{"formula": "jimboite (Mn3(BO3)2)", "case": "300 K", "xc": "r2SCAN+U", "force from third-order IFCs as % of that from second-order IFCs at classical thermal displacements": 14, "Γ_4ph as a percentage of Γ_total for heat-carrying phonons": 7, "percentage contribution of tunneling to thermal conductivity": 11}
{"formula": "CsCl-type RuSi", "sg": "Pm-3m", "case": "300 K", "xc": "r²SCAN", "force from third-order IFCs as % of that from second-order IFCs at classical thermal displacements": 15, "Γ_4ph as a percentage of Γ_total for heat-carrying phonons": 5, "percentage contribution of tunneling to thermal conductivity": 1}
{"formula": "Na2Ca3Al2F14", "sg": "I213", "case": "at 300 K", "xc": "r²SCAN", "force from third-order IFCs as % of that from second-order IFCs at classical thermal displacements": 18, "Γ_4ph as a percentage of Γ_total for heat-carrying phonons": 17, "percentage contribution of tunneling to thermal conductivity": 55}
{"formula": "Sn3GeTe4", "sg": "R3m", "case": "300 K", "xc": "r2SCAN+rVV10", "force from third-order IFCs as % of that from second-order IFCs at classical thermal displacements": 27, "Γ_4ph as a percentage of Γ_total for heat-carrying phonons": 18, "percentage contribution of tunneling to thermal conductivity": 7}
{"formula": "Ca3YAs3", "sg": "P2_13", "case": "300 K", "xc": "r²SCAN", "force from third-order IFCs as % of that from second-order IFCs at classical thermal displacements": 16, "Γ_4ph as a percentage of Γ_total for heat-carrying phonons": 8, "percentage contribution of tunneling to thermal conductivity": 15}
{"formula": "Na2GeS3", "sg": "P2_1/c", "case": "300 K", "xc": "r²SCAN", "force from third-order IFCs as % of that from second-order IFCs at classical thermal displacements": 20, "Γ_4ph as a percentage of Γ_total for heat-carrying phonons": 12, "percentage contribution of tunneling to thermal conductivity": 22}
{"formula": "Sn(IO3)4", "sg": "P-1", "case": "at 300 K", "xc": "r2SCAN+rVV10", "force from third-order IFCs as % of that from second-order IFCs at classical thermal displacements": 16, "Γ_4ph as a percentage of Γ_total for heat-carrying phonons": 22, "percentage contribution of tunneling to thermal conductivity": 19}
{"formula": "Ge4Se3S", "sg": "P-1", "case": "600 K", "xc": "r2SCAN+rVV10", "force from third-order IFCs as % of that from second-order IFCs at classical thermal displacements": 27, "Γ_4ph as a percentage of Γ_total for heat-carrying phonons": 16, "percentage contribution of tunneling to thermal conductivity": 9}
{"formula": "CaZrO3", "sg": "Cmcm", "case": "300 K", "xc": "r²SCAN", "force from third-order IFCs as % of that from second-order IFCs at classical thermal displacements": 14, "Γ_4ph as a percentage of Γ_total for heat-carrying phonons": 12, "percentage contribution of tunneling to thermal conductivity": 6}
{"formula": "TmNiSb", "sg": "F-43m", "case": "300 K", "xc": "r²SCAN", "force from third-order IFCs as % of that from second-order IFCs at classical thermal displacements": 14, "Γ_4ph as a percentage of Γ_total for heat-carrying phonons": 7, "percentage contribution of tunneling to thermal conductivity": 1}
{"formula": "huntite-type DyAl3(BO3)4", "case": "600 K", "xc": "r²SCAN", "force from third-order IFCs as % of that from second-order IFCs at classical thermal displacements": 16, "Γ_4ph as a percentage of Γ_total for heat-carrying phonons": 11, "percentage contribution of tunneling to thermal conductivity": 21}
{"formula": "In3PS3", "sg": "Pmn21", "case": "at 300 K", "xc": "r2SCAN+rVV10", "force from third-order IFCs as % of that from second-order IFCs at classical thermal displacements": 19, "Γ_4ph as a percentage of Γ_total for heat-carrying phonons": 30, "percentage contribution of tunneling to thermal conductivity": 3}
{"formula": "VO2(M1)", "case": "300 K", "xc": "r2SCAN+U", "force from third-order IFCs as % of that from second-order IFCs at classical thermal displacements": 15, "Γ_4ph as a percentage of Γ_total for heat-carrying phonons": 11, "percentage contribution of tunneling to thermal conductivity": 19}
{"formula": "BaLaBiNiO6", "sg": "P1", "case": "at 300 K", "xc": "r2SCAN+U", "force from third-order IFCs as % of that from second-order IFCs at classical thermal displacements": 17, "Γ_4ph as a percentage of Γ_total for heat-carrying phonons": 6, "percentage contribution of tunneling to thermal conductivity": 10}
{"formula": "ZnAlAsSe", "sg": "R3m", "case": "600 K", "xc": "r²SCAN", "force from third-order IFCs as % of that from second-order IFCs at classical thermal displacements": 25, "Γ_4ph as a percentage of Γ_total for heat-carrying phonons": 20, "percentage contribution of tunneling to thermal conductivity": 1}
{"formula": "D022 NbAl3", "sg": "I4/mmm", "case": "at 300 K", "xc": "r²SCAN", "force from third-order IFCs as % of that from second-order IFCs at classical thermal displacements": 11, "Γ_4ph as a percentage of Γ_total for heat-carrying phonons": 11, "percentage contribution of tunneling to thermal conductivity": 0.00}